First-principles data

Within r²SCAN+U, InTaVO₆ (C2/c, No. 15) is found to have a sizes of spin moments (with spin-orbit coupling, V) of 0.79 μB and a net spin moment (with spin-orbit coupling) of 1.00 μB per formula unit. Within r²SCAN, Ag₇Au₅ (Pmm2, No. 25) is found to have an absorption of a small sphere in water (400 to 700 nm) of 43 μm²/μm³ and an absorption of a small sphere in water (700 to 1350 nm) of 0.65 μm²/μm³. Within r²SCAN+SOC, YRu₃Ga₂ (P6/mmm, No. 191) is found to have a magnetic anisotropy constant of 2.44 MJ/m³, a magnetic anisotropy energy of 0.52 meV per magnetic atom, a magnetic anisotropy field of 22 T, a magnetic hardness parameter of 6.39, a bound on the energy product of 15 kJ/m³ and a spin magnetisation of 0.27 T. The V_Ho× defect in HoBe₁₃ (Fm3̄c, No. 226) (Ho-rich chemical potentials) was studied in r²SCAN, where its unrelaxed formation energy equals 5.17 eV. Within PET-OMAD-S (machine-learned potential), Zn₂PbTe₄ (I4̄2m, No. 121) (remark: without LO-TO splitting) is found to have a top optical phonon of 179 cm-1. Within HSE, La₄RuNi₃ (Pmm2, No. 25) (remark: doubtful: it relaxed to a cell whose proportions differ from the given one's by over 8%) is found to have a density of states within about 0.2 eV of the Fermi level of 0.577 states/eV per atom. LaCoSb₃ (Pbcm, No. 57) was studied in r²SCAN, where its mean Bader basin volume (La) equals 22.9 Å³, its mean Bader basin volume (Co) equals 13.6 Å³ and its mean Bader basin volume (Sb) equals 29.0 Å³. Electrons in MgInAlS4 (I-4) was studied in HSE06+SOC, where its Seebeck coefficient at 300 K (doping 1e+18 per cm³) equals -341 μV/K, its Seebeck coefficient at 300 K (doping 1e+19 per cm³) equals -158 μV/K and its Seebeck coefficient at 300 K (doping 1e+20 per cm³) equals -44 μV/K. a Ca₃Bi₂O(010) slab (Cmcm, No. 63) (terminated by Ca over Bi) was studied in r²SCAN+rVV10, where its work function equals 2.84 eV. a MgTi₄Mn₂(001) slab (I4/mmm, No. 139) was studied in r²SCAN, where its surface energy equals 1.26 J/m2. Within r²SCAN, CeYZn₂As₂O₂ (P4mm, No. 99) is found to have an electrons per atom (filled shells, Zn 3d) of 10, an electrons per atom (filled shells, As 4s) of 1.7 and an electrons per atom (filled shells, As 4p) of 4.4. C₁₄H₁₀Li₂O₆ (P2₁/c, No. 14) was studied in r²SCAN+rVV10, where its elastic constant (C44) equals 15.4 GPa, its elastic constant (C55) equals 7.2 GPa, its elastic constant (C66) equals 1.9 GPa, its elastic constant (C15) equals 5.9 GPa, its elastic constant (C25) equals -0.4 GPa and its elastic constant (C35) equals 2.6 GPa. CaNi₂Sn (R3̄m, No. 166) was studied in r²SCAN, where its plasma frequency equals 5.39 eV, its rms Fermi velocity equals 6.31 ×10⁵ m/s, its resistivity times mean free path equals 11.0 ×10⁻¹⁶ Ω m², its lowest plasma frequency equals 2.91 eV, its highest plasma frequency equals 6.27 eV and its resistivity times mean free path along best axis equals 8.25 ×10⁻¹⁶ Ω m². MgAu₂F₈ (P2₁/c, No. 14) (at T = 300 K) was studied in r²SCAN, where its median speed (heat carriers along the worst direction) equals 0.89 km/s and its median lifetime (heat carriers along the worst direction) equals 9.4 ps. Within r²SCAN shifted to the HSE06 gap, ZnSnP4O12 (C2/c) is found to have a refractive index at long wavelengths of 1.72, an electronic permittivity of 2.94, a refractive index at 589 nm of 1.74, a birefringence at long wavelengths of 0.049, a birefringence at 589 nm of 0.053 and a Abbe number of 41. Within r²SCAN, CuBS₂ (I4̄2d, No. 122) ([110], [001] shear strain component = +2.25%) is found to have an energy relative to the unstrained cell of 1.936 meV/atom and a shear stress of 1.969 GPa. a CaY₄Ag₅(001) slab (P4/mmm, No. 123) (terminated by a half layer of Ca over Ag) was studied in r²SCAN, where its outer atoms move out from slab middle (Ca) equals -0.29 Å. defect chalcopyrite magnesium gallium selenide was studied in r²SCAN and r²SCAN+rVV10, where its largest Pockels coefficient equals 3.45 pm/V, its largest n3r equals 49.6 pm/V and its largest n3r over the permittivity along the field equals 5.77 pm/V. KYZnSe₃ (Cmcm, No. 63) was studied in r²SCAN+rVV10, where its nearest neighbours (Zn–Se) equals 2.42 Å, its nearest neighbours (Y–Se) equals 2.86 Å and its nearest neighbours (K–Se) equals 3.31 Å. Within GLLB-SC, beta-acetonitrile (methyl cyanide) (at 6 gigapascals) is found to have a mean electron mass of 1.02 m_e. MoCu (Pmma, No. 51) was studied in GGA-PBEsol, where its density of states within about 0.2 eV of the Fermi level equals 0.738 states/eV per atom and its mean Fermi velocity equals 3.775 10⁵ m/s. S_O–In_Zn in zinc(II) oxide was studied in r²SCAN, where its binding energy (positive if they attract) (In_Zn(+1) + S_O(0) → In_Zn–S_O(+1)) equals -0.11 eV. Sc₃RuAg₂ (P4/mmm, No. 123) was studied in r²SCAN, where its bulk modulus equals 103 GPa. Within r²SCAN, CaNi₂As₂ (I4/mmm, No. 139) is found to have an energy of formation of -0.73 eV/atom. Within r²SCAN, ScPt₇P₂ (I4/mmm, No. 139) is found to have a volume of 15.6 Å³/atom. Within r²SCAN+rVV10, amorphous Zn₁₇.₂Sn₁₂.₇Ga₉In₂O₅₉.₁ (remark: a learned potential made the glass) is found to have a harmonic heat capacity (500 K) of 0.507 J/(g K) and a harmonic heat capacity (600 K) of 0.522 J/(g K). Within r²SCAN, silver indium tungsten oxide (P2/c, No. 13) (at T = 600 K) is found to have a frequency below which heat is carried in 100 nm grains (50%) of 62 cm-1 and a frequency below which heat is carried in 100 nm grains (90%) of 448 cm-1. Within r²SCAN+rVV10, amorphous Si84Ba6Al5B5 oxynitride with 41% N (remark: a learned potential made the glass) is found to have a harmonic heat capacity (100 K) of 0.210 J/(g K), a harmonic heat capacity (150 K) of 0.346 J/(g K), a harmonic heat capacity (200 K) of 0.465 J/(g K), a harmonic heat capacity (250 K) of 0.567 J/(g K), a harmonic heat capacity (300 K) of 0.653 J/(g K) and a harmonic heat capacity (400 K) of 0.783 J/(g K). Within r²SCAN, Ni₁₅IrGe₄ (P4/mmm, No. 123) is found to have a nearest neighbours (Ni–Ge) of 2.49 Å, a nearest neighbours (Ni–Ni) of 2.50 Å and a nearest neighbours (Ni–Ir) of 2.51 Å. Within r²SCAN, K₅BaH₇ (Cmcm, No. 63) is found to have a mean Bader charge (K) of 0.78 e, a mean Bader charge (Ba) of 1.45 e and a mean Bader charge (H) of -0.77 e. Within r²SCAN, Ti10Al3Sb3 (P-62m) is found to have an electrons per atom (filled shells, Ti 3d) of 3.0, a band centre from the Fermi level (filled shells, Ti 3d) of -1.39 eV, an electrons per atom (filled shells, Al 3p) of 2.6, a band centre from the Fermi level (filled shells, Al 3p) of -2.25 eV, an electrons per atom (filled shells, Sb 5s) of 1.5 and a band centre from the Fermi level (filled shells, Sb 5s) of -10.59 eV. amorphous Al₁₇.₂Si₁₁.₂P₆.₇O₆₄.₉ was studied in r²SCAN+rVV10 (remark: a learned potential made the glass), where its harmonic heat capacity (500 K) equals 0.981 J/(g K) and its harmonic heat capacity (600 K) equals 1.04 J/(g K).